| compound | space group | functional | remark | result |
|---|---|---|---|---|
| In2SnI6 | R3 | r2SCAN+D3(BJ) | - | unit-cell volume (hexagonal axes, 27 atoms) 1176 Å³ |
| Fe5Sn | No. 164 | PET-OMat-S (machine-learned potential) | - | volume of the conventional unit cell 78.14 Å³; number of formula units Z 1 |
| ZrPd3Au2 | No. 65 | DFT-PBEsol | - | conventional cell volume (12 atoms) 193.4 Å³; volume per atom 16.12 Å³ |
| ScCuOSe | No. 166 | SevenNet-0 (machine-learned potential) | - | volume of the conventional unit cell (hexagonal axes, 24 atoms) 365.7 Å³ |
| MgGe4O9 | No. 5 | DFT-PBEsol | - | conventional cell volume 323.1 Å³; number of formula units Z 2 |
| Mg2La2Sb2O | No. 139 | DFT-PBEsol | - | unit cell volume (Z = 2) 319.6 Å³ |
| Ca3Hg2Ga | No. 123 | DFT-PBEsol | - | conventional cell volume (Z = 1) 150.0 Å³ |
| V6AlIn | Pm-3 | DFT-PBE | - | conventional cell volume 117.2 Å³; number of atoms in the cell 8; volume per atom 14.65 Å³ |
| kesterite Cu2ZnGeSe4 | - | BEEF-vdW | - | volume of the unit cell (Z = 2) 371.8 Å³; volume per atom 23.24 Å³ |
| Ru3Se5F2 | Pmma | r2SCAN+rVV10 | - | unit cell volume (Z = 2) 374.6 Å³ |
| NaB9As2P8 | C222 | DFT (r2SCAN) | - | unit-cell volume 1035 Å³; number of formula units Z 4 |
| Sr2Au2PAs | No. 187 | DFT (r2SCAN) | - | conventional cell volume 143.8 Å³; number of formula units Z 1 |
| CeRuAsO | No. 129 | hybrid DFT (HSE06) | doubtful | unit cell volume (8 atoms) 140.7 Å³ |
| Ba2Sr2MnFeTa2O12 | P-4m2 | DFT (r2SCAN) | - | unit cell volume (40 atoms) 520.4 Å³ |
| Li3AcP2 | No. 164 | HISS | - | unit-cell volume 113.4 Å³; number of formula units Z 1 |
| perovskite CdSnO3 | - | MACE-MPA-0 (machine-learned potential) | - | cell volume V (20 atoms) 251.0 Å³ |
| L12 TiZn3 | Pm-3m | DFT-PBE | - | conventional cell volume 58.80 Å³; number of formula units Z 1 |
| CoPdNi4 | Pm | DFT-PBEsol | - | unit cell volume (Z = 1) 67.21 Å³ |
| zircon-type LuPO4 | No. 141 | DFT-PBE | - | unit-cell volume 284.2 Å³; number of formula units Z 4 |
| NiAl2B2 | No. 127 | DFT-PBEsol | - | unit cell volume (Z = 2) 96.38 Å³ |
| YScTaNbO8 | No. 3 | DFT-PBEsol | - | cell volume V 143.3 Å³; number of atoms in the cell 12 |
| Ti2TaVGe4Si4 | No. 21 | DFT-PBEsol | - | cell volume V (24 atoms) 345.6 Å³ |
| TaMoNiGa5 | Pmm2 | DFT (r2SCAN) | - | conventional cell volume (8 atoms) 117.6 Å³ |
| Ba3IrCl2 | No. 12 | r2SCAN+rVV10 | - | unit cell volume (24 atoms) 791.0 Å³ |